[r²SCAN+rVV10] tetragonal Hg2PaCl5 in I4/mmm, tetragonal: cell volume V = 505.3 Å³, number of formula units Z = 2
[r²SCAN+rVV10] triclinic Sc2Se5O13 in P-1, triclinic: cell volume V (40 atoms) = 528.0 Å³
[HSE12] chalcopyrite MgSiP2: unit cell volume = 329.9 Å³, number of atoms in the cell = 16
[PET-OMat-S (machine-learned potential)] Zr3Pt4Sb4 in I-42m: cell volume = 518.0 Å³, number of atoms in the cell = 22, volume per atom = 23.55 Å³
[DFT-r2SCAN] trigonal Hf2ZrS6 in P-31m, trigonal: cell volume (9 atoms) = 213.4 Å³
[r²SCAN+U] orthorhombic PrMn2O5 in Pbam, orthorhombic: volume of the unit cell (Z = 4) = 378.9 Å³, volume per atom = 11.84 Å³
[DFT-PBEsol] trigonal Fe3Co3NiPd2 in P31m, trigonal: conventional cell volume = 106.1 Å³, number of formula units Z = 1
[DFT-r2SCAN] hexagonal TbCuSi in P6_3/mmc, hexagonal: conventional cell volume (Z = 2) = 112.0 Å³